Computed values

r2SCAN+rVV10 run on Zn₃SbBr₃ (space group Pmm2, #25) finished: conventional cell volume = 201.7 Å³, number of atoms in the cell = 7
PBEsol run on wurtzite aluminum phosphide finished: conventional cell volume (Z = 2) = 81.72 Å³, volume per atom = 20.43 Å³
PBE run on CdTl₄As₄Se (space group R3m, #160) finished: conventional cell volume (hexagonal axes, 30 atoms) = 953.2 Å³
PBE run on shandite Ni₃Pb₂S₂ finished: conventional cell volume (hexagonal axes, 21 atoms) = 386.2 Å³
LDA run on Sc₃YN (space group Pm3̄m, #221) finished: conventional cell volume (5 atoms) = 92.85 Å³
HSE06 run on Cu2SnBr6 (space group R-3) finished: conventional cell volume (hexagonal axes) = 850.2 Å³, number of atoms in the cell = 27
HSE12s run on MgCd₂ZnSO₃ (space group Pm, #6) finished: conventional cell volume (Z = 1) = 125.3 Å³
HISS run on Mn₂SiSe₄ (space group Cmmm, #65) finished: conventional cell volume (Z = 2) = 307.6 Å³
r2SCAN+rVV10 run on Au₂SbSe₃ (space group Pbcm, #57) finished: conventional cell volume (48 atoms) = 1292 Å³
r2SCAN+rVV10 run on GaSiO3 (space group C2/c) finished: conventional cell volume = 443.2 Å³, number of atoms in the cell = 40
PBEsol run on LaAg₂Au₂In (space group Imm2, #44) finished: conventional cell volume = 245.5 Å³, number of formula units Z = 2, volume per atom = 20.46 Å³
PBEsol run on Sc₉Al₃N₂ (space group P3̄m1, #164) finished: conventional cell volume = 253.2 Å³, number of formula units Z = 1, volume per atom = 18.09 Å³
PBEsol run on LaScCu4 (space group P6/mmm) finished: conventional cell volume = 104.6 Å³, number of atoms in the cell = 6, volume per atom = 17.44 Å³
PBEsol run on CuPt-ordered GaAlAs2 (space group R3m) finished: conventional cell volume (hexagonal axes) = 274.0 Å³, number of formula units Z = 3
MS2 run on InSn (space group P6̄m2, #187) finished: conventional cell volume (2 atoms) = 51.28 Å³
r2SCAN run on SrGaS₃ (space group C2, #5) finished: conventional cell volume = 3819 Å³, number of formula units Z = 32, volume per atom = 23.87 Å³